DFT results

Mo2V (space group P2_1/m) by WC => volume of the unit cell 88.09 Å³, number of atoms in the cell 6, volume per atom 14.68 Å³
CdIr2Sc2Sb2 (space group P-4m2) by r2SCAN+rVV10 => volume of the unit cell 135.5 Å³, number of atoms in the cell 7, volume per atom 19.36 Å³
MnLaBaS4 (space group Cmcm) by r²SCAN => volume of the unit cell (28 atoms) 664.2 Å³, volume per atom 23.72 Å³
Cu8Al (space group I4/mmm) by MACE-MPA-0 (machine-learned potential) => volume of the unit cell (Z = 2) 219.6 Å³